Computed values

* CaPtP6 (space group C2/m): DFT-PBEsol unit cell volume (Z = 2) 315.3 Å³
* NaMn(CO3)(PO4) (space group No. 4): r2SCAN+U unit cell volume 281.6 Å³, number of formula units Z 2
* chalcopyrite InGaP2: r2SCAN+rVV10 unit cell volume 361.8 Å³, number of formula units Z 4
* K2MgH4 (space group No. 62): HSEsol unit cell volume 498.4 Å³, number of formula units Z 4
* YBC (space group No. 63): r2SCAN+rVV10 unit cell volume 154.9 Å³, number of formula units Z 4
* AlB2-type ZrB2: TM unit cell volume (3 atoms) 30.39 Å³
* Mg3HgO4 (space group No. 187): DFT-HSE06 unit cell volume 103.7 Å³, number of formula units Z 1
* Eu2Ni3Ge2 (space group No. 51): PBE+U unit cell volume (Z = 2) 272.2 Å³
* Pd2InAl (space group No. 123): DFT-PBEsol unit cell volume 62.46 Å³, number of formula units Z 1
* Zn2LaAs2 (space group No. 164): DFT-r2SCAN unit cell volume (Z = 1) 110.0 Å³
* PtAgCu3 (space group No. 8): DFT-HSE06 unit cell volume 139.0 Å³, number of formula units Z 2
* Li2MgCdSb2 (space group P-4m2): DFT-r2SCAN unit cell volume 147.3 Å³, number of atoms in the cell 6
* PbTi2ZrO6 (space group No. 121): DFT-PBEsol unit cell volume (20 atoms) 228.6 Å³, volume per atom 11.43 Å³
* Nb3Ge5As (space group No. 5): DFT-r2SCAN unit cell volume 292.2 Å³, number of formula units Z 2
* SiCl2 (space group No. 62): DFT (LDA) unit cell volume (12 atoms) 299.0 Å³
* Zn3Ag (space group Imm2): PET-MAD-S 1.6 (machine-learned potential) unit cell volume (8 atoms) 119.5 Å³
* La2W3Si4 (space group No. 14): DFT-r2SCAN unit cell volume 325.4 Å³, number of formula units Z 2, volume per atom 18.08 Å³
* Cd3ZnTeS3 (space group No. 160): DFT-PBEsol unit cell volume (hexagonal axes) 610.2 Å³, number of formula units Z 3, volume per atom 25.43 Å³
* Mo5RuCuAl (space group No. 25): DFT-PBEsol unit cell volume 115.0 Å³, number of atoms in the cell 8
* TaBiV2O10 (space group No. 38): DFT-PBEsol unit cell volume 443.6 Å³, number of atoms in the cell 28
* Ba3Rh2Sn2 (space group Pbcm): DFT-r2SCAN unit cell volume 841.1 Å³, number of formula units Z 4, volume per atom 30.04 Å³
* Be7BO7N (space group No. 156): DFT-r2SCAN unit cell volume 107.4 Å³, number of atoms in the cell 16
* CuO (space group No. 225): DFT-PBEsol unit cell volume 72.74 Å³, number of formula units Z 4
* Sc6CuTeSe (space group P-62m): MACE-MPA-0 (machine-learned potential) unit cell volume 377.9 Å³, number of formula units Z 2